Computed values

Task: estimate the DFT (PBE) result for B2 CoSi.
Answer: volume of the conventional unit cell 21.59 Å³, number of formula units Z 1 and volume per atom 10.80 Å³

Task: estimate the PET-OMat-S+D3(BJ) (machine-learned potential) result for 2H-SnS2 [P-3m1].
Answer: volume of the conventional unit cell 67.83 Å³ and number of atoms in the cell 3